MnNi2Te3 in #11 | r²SCAN+rVV10 | sliding energy barrier: 4.97 meV/Å² | energy barrier for interlayer sliding at the more resistant gap if two exist: 4.97 meV/Å²
Ge2Se in #63 | r²SCAN+D4 | sliding energy barrier: 5.64 meV/Å² | energy barrier for interlayer sliding at the more resistant gap if two exist: 5.64 meV/Å²
1T-VSe2 in #164 | r²SCAN+rVV10 | sliding energy barrier: 2.62 meV/Å² | energy barrier for interlayer sliding at the more resistant gap if two exist: 2.62 meV/Å²
WTe2 in Pmn21 | r²SCAN+rVV10 | sliding energy barrier: 3.33 meV/Å² | energy barrier for interlayer sliding at the more resistant gap if two exist: 3.33 meV/Å²